Simulation summary

ScPt₂Ga (space group P6₃/mmc) was studied in r²SCAN, where its energy above the convex hull equals 7 meV/atom, its cohesion energy equals 5.66 eV per atom, its DOS at the Fermi level equals 0.59 per eV per atom, its bare linear specific-heat coefficient γb equals 5.52 mJ/(mol K²), its ρ equals 12.29 g/cc and its ΔHf (incl. SOC) equals -1.082 eV per atom.